Calculated properties

Compound; Symmetry; Method; Volume of the conventional unit cell [Å³]; Number of atoms in the cell
monoclinic InGaAlAs3; Cm; DFT (r2SCAN); 294.6; 12